| formula | symmetry | theory | remark | result |
|---|---|---|---|---|
| ZrHfSrBaO6 | P2/m | SCAN | - | volume of the unit cell 142.1 Å³; number of formula units Z 1 |
| rutile germanium oxide | - | optB86b-vdW | - | volume of the unit cell 57.21 Å³; number of formula units Z 2; volume per atom 9.534 Å³ |
| BiSnAg | P4/nmm | SevenNet-0 (machine-learned potential) | - | volume of the unit cell (6 atoms) 168.1 Å³ |
| Mn3Ge | Pm-3n | DFT-r2SCAN | doubtful | volume of the unit cell 118.9 Å³; number of atoms in the cell 8 |
| HfZnO3 | R-3c | DFT-HSE06 | - | volume of the unit cell (hexagonal axes) 355.8 Å³; number of atoms in the cell 30; volume per atom 11.86 Å³ |
| zinc-blende GaP | F-43m | PBE+D3(BJ) | - | volume of the unit cell (Z = 4) 165.3 Å³ |
| Sn4SSe7 | P3m1 | rev-vdW-DF2 | - | volume of the unit cell 310.2 Å³; number of formula units Z 1; volume per atom 25.85 Å³ |
| Ta2Sr5Sb2O15 | P3m1 | DFT-PBEsol | - | volume of the unit cell (24 atoms) 318.3 Å³ |
| Pb4AuPd | I422 | PET-MAD-S 1.6 (machine-learned potential) | - | volume of the unit cell (12 atoms) 299.0 Å³; volume per atom 24.91 Å³ |
| Ni2PdCoN | P4/mmm | DFT-PBEsol | not the ground state | volume of the unit cell 52.41 Å³; number of atoms in the cell 5; volume per atom 10.48 Å³ |
| PtAl4 | R-3m | DFT-r2SCAN | - | volume of the unit cell (hexagonal axes, 15 atoms) 234.6 Å³ |
| Al5Pt4Na4 | I4/mmm | DFT-r2SCAN | - | volume of the unit cell 593.3 Å³; number of atoms in the cell 26 |
| SnHgK2Te4 | I-42m | DFT-HSE06 | - | volume of the unit cell (16 atoms) 568.0 Å³ |
| Pb4GeS4Se | R3m | N12 | - | volume of the unit cell (hexagonal axes) 763.5 Å³; number of atoms in the cell 30 |
| Nb3Zr2Sb3 | P6_3/mcm | DFT-PBE | - | volume of the unit cell (16 atoms) 335.5 Å³ |
| La4CoBi2 | I4/mmm | r2SCAN+rVV10 | - | volume of the unit cell (14 atoms) 443.5 Å³; volume per atom 31.68 Å³ |
| CdCs4AsP | R3m | MACE-MPA-0 (machine-learned potential) | - | volume of the unit cell (hexagonal axes, Z = 3) 999.2 Å³ |
| W3O8 | Cmmm | r2SCAN+U | - | volume of the unit cell 253.2 Å³; number of formula units Z 2 |
| NbLa3S5 | P4/mmm | r2SCAN+rVV10 | - | volume of the unit cell 219.8 Å³; number of atoms in the cell 9 |
| ZrLa2CaO6 | P2_1 | DFT-r2SCAN | - | volume of the unit cell (Z = 2) 300.4 Å³ |
| Ca2PbCl6 | P-31m | DFT-PBEsol | - | volume of the unit cell 276.6 Å³; number of formula units Z 1 |
| AlSc3O | Pm-3m | MACE-MPA-0 (machine-learned potential) | - | volume of the unit cell (Z = 1) 84.95 Å³ |
| Fe3Mn | P-6m2 | MEAM (force field) | - | volume of the unit cell 47.59 Å³; number of formula units Z 1; volume per atom 11.90 Å³ |
| Pb3Se2Te | Immm | revTPSS | - | volume of the unit cell (12 atoms) 368.6 Å³ |
| AlSc4Mg3 | P4/mmm | DFT-r2SCAN | - | volume of the unit cell (Z = 1) 177.3 Å³; volume per atom 22.17 Å³ |
| CsCl-type AuTm | - | DFT-r2SCAN | - | volume of the unit cell (2 atoms) 43.70 Å³ |
| Pb2Ni | P4_2/mnm | DFT-PBEsol | - | volume of the unit cell 142.6 Å³; number of atoms in the cell 6 |
| IrNiBaSi2 | I-4m2 | DFT-r2SCAN | - | volume of the unit cell 202.1 Å³; number of atoms in the cell 10; volume per atom 20.21 Å³ |
| Sc2Cu2Ba4O9 | Fmmm | r2SCAN+U | - | volume of the unit cell 1092 Å³; number of formula units Z 4; volume per atom 16.06 Å³ |
| ZrCo6Si4Ge2 | P3m1 | WC | - | volume of the unit cell 158.3 Å³; number of atoms in the cell 13; volume per atom 12.18 Å³ |
| SrIr2In2 | P21/m | DFT-r2SCAN | - | volume of the unit cell 227.8 Å³; number of formula units Z 2 |
| 1T-niobium disulphide | - | rev-vdW-DF2 | - | volume of the unit cell 56.64 Å³; number of atoms in the cell 3; volume per atom 18.88 Å³ |